{"formula": "half-Heusler TiPtSn", "sg": "F-43m", "xc": "r²SCAN+rVV10", "unit cell volume (12 atoms) [Å³]": 234.7, "volume per atom [Å³]": 19.56}
{"formula": "monoclinic InSbV2O8", "sg": "P2", "xc": "r²SCAN", "volume of the conventional unit cell (Z = 1) [Å³]": 227.7}
{"formula": "hexagonal MgAl2P2", "sg": "P6_3/mmc", "xc": "MS1", "unit cell volume [Å³]": 195.7, "number of formula units Z": 2}
{"formula": "hexagonal Kr", "sg": "P6_3/mmc", "xc": "vdW-DF3-opt1", "conventional cell volume (2 atoms) [Å³]": 84.43, "volume per atom [Å³]": 42.22}
{"formula": "tetragonal HoAu2", "sg": "I4/mmm", "xc": "r²SCAN", "unit-cell volume [Å³]": 122.6, "number of atoms in the cell": 6}
{"formula": "trigonal Na2TiN2", "sg": "P-3m1", "xc": "SevenNet-0 (machine-learned potential)", "remark": "doubtful: it relaxed to a cell whose proportions differ from the given one's by over 8%", "volume of the unit cell [Å³]": 82.18, "number of atoms in the cell": 5}
{"formula": "monoclinic Hg3S2Se", "sg": "C2", "xc": "PBE+D4", "unit cell volume (12 atoms) [Å³]": 295.0}
{"formula": "tetragonal Ag2CdGeSe4", "sg": "I-4", "xc": "vdW-DF3-opt1", "unit cell volume [Å³]": 413.9, "number of atoms in the cell": 16, "volume per atom [Å³]": 25.87}
{"formula": "orthorhombic SrLaAsO", "sg": "Pmc2_1", "xc": "r²SCAN+rVV10", "unit cell volume [Å³]": 218.6, "number of atoms in the cell": 8}
{"formula": "monoclinic BiTaO4", "sg": "C2/c", "xc": "r²SCAN", "unit cell volume (24 atoms) [Å³]": 316.4}
{"formula": "NaCl", "sg": "P42/mnm", "xc": "r²SCAN", "cell volume (Z = 4) [Å³]": 244.1, "volume per atom [Å³]": 30.51}
{"formula": "monoclinic Na2Pb3S4", "sg": "C2/m", "xc": "r²SCAN+rVV10", "unit cell volume [Å³]": 488.5, "number of atoms in the cell": 18, "volume per atom [Å³]": 27.14}